r2SCAN+rVV10 run on Mg2CoSe3 (space group Cmc2_1, No. 36) finished: total magnetic moment per formula unit = 0.00 μB
HSE run on chromic sulfide (space group R-3c, No. 167) finished: total magnetic moment per formula unit = 6.0 μB
r²SCAN run on KC8 (space group P6/mmm) finished: total magnetic moment per formula unit = 0.00 μB
GGA-PBEsol run on CoV (space group Pm-3m, No. 221) finished: total magnetic moment per formula unit = 1.83 μB
GGA-PBE run on YB3 (space group Pbam, No. 55) finished: total magnetic moment per formula unit = 0.00 μB
optB86b-vdW run on MnCoGe (space group P63/mmc) finished: total magnetic moment per formula unit = 2.85 μB
r²SCAN run on Sc2MoMn3 (space group C2/m) finished: total magnetic moment per formula unit = 0.00 μB
r²SCAN run on ZrBe2 (space group P4_2/mmc, No. 131) finished: total magnetic moment per formula unit = 0.00 μB
r2SCAN+rVV10 run on K3Cu4S4 (space group P2/m, No. 10) finished: total magnetic moment per formula unit = 0.00 μB
r²SCAN run on NaCoMnSe3 (space group P2_1/m, No. 11) finished: total magnetic moment per formula unit = 0.00 μB
r²SCAN run on Zr7CN8 (space group C2/m, No. 12) finished: total magnetic moment per formula unit = 0.00 μB
r2SCAN+rVV10 run on Nb2MoTe4 (space group P4/m, No. 83) finished: total magnetic moment per formula unit = 0.00 μB
r2SCAN+U run on GdWO4Cl (space group C2/m, No. 12) (remark: the magnetic order is undecided) finished: total magnetic moment per formula unit = 0.00 μB
r²SCAN run on YZnGa (space group P63mc) finished: total magnetic moment per formula unit = 0.00 μB
EV93 run on Sr2CuCrO3S (space group P4/nmm, No. 129) (remark: other calculations of this phase find no net moment) finished: total magnetic moment per formula unit = 3.00 μB
rev-vdW-DF2 run on YI2 (space group I4/mmm) finished: total magnetic moment per formula unit = 0.00 μB
r2SCAN+U run on Ba2MnTiO6 (space group R-3m, No. 166) finished: total magnetic moment per formula unit = 0.00 μB
HSE run on SrHgBi (space group P6_3mc, No. 186) finished: total magnetic moment per formula unit = 0.00 μB
revPBE run on NiAs-type chromium(II) telluride finished: total magnetic moment per formula unit = 3.63 μB
r2SCANh run on Sr2GeVO6 (space group I4/mmm, No. 139) finished: total magnetic moment per formula unit = 0.00 μB
GGA-PBE run on PtSnI6 (space group R3, No. 146) finished: total magnetic moment per formula unit = 0.00 μB
r²SCAN run on Y4ScSi2B8 (space group P4/mbm, No. 127) finished: total magnetic moment per formula unit = 0.00 μB
r²SCAN run on Ag4CuF5 (space group I4/m, No. 87) finished: total magnetic moment per formula unit = 0.00 μB
r²SCAN run on Ba2PbO4 (space group P42/ncm) finished: total magnetic moment per formula unit = 0.00 μB
r²SCAN run on C4A3 (space group I-43m, No. 217) finished: total magnetic moment per formula unit = 0.00 μB
GGA-PBEsol run on Ce2RuAlO6 (space group P4/mmm, No. 123) (remark: another spin order may be lower) finished: total magnetic moment per formula unit = 1.13 μB
r²SCAN run on Li4MnNi3O8 (space group R-3m, No. 166) finished: total magnetic moment per formula unit = 6.99 μB
r2SCAN+rVV10 run on MnVS2Se2 (space group P-6m2) (remark: not the ground state) finished: total magnetic moment per formula unit = 3.43 μB
HSE run on MoIr2Co (space group I4/mmm, No. 139) (remark: another spin order may be lower) finished: total magnetic moment per formula unit = 2.20 μB
r²SCAN run on Sr2Ti2Sb2OF2 (space group I4/mmm, No. 139) finished: total magnetic moment per formula unit = 0.00 μB
r²SCAN run on Ni4PtCu (space group Amm2, No. 38) finished: total magnetic moment per formula unit = 3.08 μB
r²SCAN run on CsLiCdTe2 (space group P4_2/mmc, No. 131) finished: total magnetic moment per formula unit = 0.00 μB